Computed values

- As18S82 glass: r2SCAN+rVV10 (remark: a learned potential made the glass; its conductivities tend to be high) minimum thermal conductivity at room temperature (Cahill-Pohl model) 0.31 W/mK, Cahill minimum lattice thermal conductivity κ_min at high temperature 0.31 W/mK, longitudinal wave velocity 2.44 km s⁻¹, transverse sound velocity 1.30 km s⁻¹
- W3Ru (space group Pm-3n): DFT (r2SCAN) L* value 83, CIELAB a* (+ red, − green) 0.00, CIE b* -1, chroma in the CIE L*a*b* colour space 1
- BaSnF6 (11-20) (space group R-3), F-terminated, with F, F and BaSn beneath, from the bulk band edges: hybrid DFT (HSE06) E_vac − E_CBM 3.29 eV
- KAg2PuCl6 (space group R-3): r2SCAN+U saturation magnetisation μ_0M_s 0.20 T
- SnSiSe3 (space group P21/c), Sn on Se's site, site 4e at 0.51 0.72 0.81: hybrid DFT (HSE06) (remark: further charges may be stable) (+/0) thermodynamic transition level above the valence band edge 0.33 eV, donor ionization energy (+/0) 1.88 eV, acceptor ionization energy (0/-) 1.26 eV, (0/-) thermodynamic transition level below the conduction band edge 0.95 eV, (-/2-) thermodynamic transition level above the valence band edge 1.28 eV, (-/2-) thermodynamic transition level below the conduction band edge 0.93 eV
- V3Rh3Co2 (space group Immm), at a pressure of 8 GPa: PBEsol+DMFT largest persistent d-electron local moment in the paramagnet 0.602 μ_B, largest instantaneous d-shell magnetic moment 1.924 μ_B, quasiparticle mass enhancement 1/Z 1.452
- ordered In0.875Ga0.125P0.625Sb0.375 (space group R3m), in the unit cell of In7GaAs5Sb3: hybrid DFT (HSE06) theoretical band gap 0.00 eV
- Ti3CuC (space group Pm-3m): DFT (r2SCAN) density of states at the Fermi level 0.44 per eV per atom
- InNb3Te3 (space group P2_1/m): r2SCAN+rVV10 plasma energy ħω_p 1.40 eV, square root of the mean-square Fermi velocity 2.27 ×10⁵ m/s, λ × ρ_0 63.3 ×10⁻¹⁶ Ω m², min. plasma freq. 0.94 eV, highest plasma frequency ω_p in any direction 1.87 eV, figure of merit ρλ along the optimal transport axis 38.2 ×10⁻¹⁶ Ω m²
- Y3Au2Al7 (space group Cmmm): DFT (r2SCAN) plasma energy ħω_p 4.01 eV, square root of the mean-square Fermi velocity 5.25 ×10⁵ m/s, λ × ρ_0 17.7 ×10⁻¹⁶ Ω m², min. plasma freq. 2.33 eV, highest plasma frequency ω_p in any direction 4.73 eV, figure of merit ρλ along the optimal transport axis 13.0 ×10⁻¹⁶ Ω m²
- Sc2Rh5InSi2 (space group P4/mbm): DFT (r2SCAN) magnitude of the In quadrupole coupling constant 40.9 MHz, highest In NQR frequency 6.81 MHz, silicon electric field gradient (V_zz) -2.11 ×10²¹ V/m², asymmetry parameter of the electric field gradient at Si 0.39
- ordered Mg0.5Cd0.5S0.5Se0.5 (110) (space group P4/mmm), 13.6 Å thin film: PBEsol+D3(BJ) electron work function 5.02 eV
- NaCd12In (space group Fm-3c): DFT (PBEsol) minimum optical phonon frequency at q = 0 27 cm^-1, highest Γ-point phonon frequency without LO–TO splitting 156 cm^-1, Na vibrational wavenumber (in phase with its own images) 38 cm^-1
- Hf2CO (311) (space group Fd-3m): DFT (r2SCAN) γ_surf 1.96 J/m2
- ordered Cd0.75Zn0.25Te0.75S0.25 (space group Pmm2), +2% [001] uniaxial strain: PET-OMat-S (machine-learned potential) lowest zone-centre optic mode frequency (negative when imaginary) 31.05 cm^-1
- SrTi(AsO4)2 (space group P-3): DFT (r2SCAN) strontium electric field gradient (V_zz) -0.44 ×10²¹ V/m², asymmetry parameter of the electric field gradient at Sr 0.00, magnitude of the Sr quadrupole coupling constant 3.24 MHz, highest Sr NQR frequency 0.539 MHz, titanium electric field gradient (V_zz) -1.49 ×10²¹ V/m², asymmetry parameter of the electric field gradient at Ti 0.00
- Ti3MoCu4 (space group R-3m): DFT (r2SCAN) mass per unit volume 7.285 g/cm3, average distance from each atom to its closest neighbor 2.521 Å, unit cell dimension a 4.298 Å, lattice parameter c 21.10 Å, average distance from the Cu site to its first coordination shell 2.729 Å
- Ta4Rh (space group I4/m): DFT (r2SCAN) bulk modulus K 224 GPa
- orthorhombic perovskite YScO3: BSE on r2SCAN linear dichroism at the O 1s absorption edge 1.18 Mb, energy of the first O K-edge peak below the conduction band minimum (BSE) 1.1 eV
- amorphous In62Zn38 oxide: r2SCAN with HSE06's shift (remark: a learned potential made the glass) refractive index at 633 nm 2.139
- DyMn6Sn6 (space group P6/mmm): DFT (r2SCAN) mean atoms-in-molecules (AIM) basin volume for Dy 17.6 Å3, mean atoms-in-molecules (AIM) basin volume for Mn 14.3 Å3, mean atoms-in-molecules (AIM) basin volume for Sn 24.5 Å3
- SrAu6Ge2 (space group C2/m): DFT (r2SCAN) heat of formation -0.24 eV per atom
- Rb2YScTe4 (space group P2/m), substitutional Mg impurity at the Y site, in the growth limit that most favours this defect: r2SCAN+rVV10 with HSE06 band edges (remark: further charges may be stable) defect formation energy E^f for a mid-gap Fermi level 0.17 eV
- Sr2AgF8 (space group Immm): DFT (r2SCAN) modulus of rigidity 29.0 GPa, Young's modulus (Y) 75.0 GPa, Poisson's ratio (μ) 0.30, mass per unit volume 4.98 g/cm3, bulk modulus −V(∂P/∂V) 60.5 GPa, universal elastic anisotropy index 0.84